Calculated properties

* triclinic LaAl2B28 (P1): r2SCAN meta-GGA cell volume (62 atoms) 506.5 Å³
* VSiO3 (C2/c): r2SCAN+U cell volume V 421.2 Å³, number of atoms in the cell 40